DFT results

Stillinger-Weber (force field) predicts that CdZnTe2 (space group P3m1) has a unit-cell volume of 124.1 Å³ and a number of formula units Z of 1.
SCAN+rVV10 gives tetragonal SiPd2 (space group I4/mmm, tetragonal) a conventional cell volume of 82.12 Å³, a number of formula units Z of 2 and a volume per atom of 13.69 Å³.
MS1 gives Ru2Si (space group Fm-3m) a cell volume V of 173.8 Å³, a number of formula units Z of 4 and a volume per atom of 14.48 Å³.
r2SCAN meta-GGA predicts that orthorhombic KCuTiSe3 (space group Cmcm, orthorhombic) has a volume of the unit cell (Z = 4) of 547.7 Å³.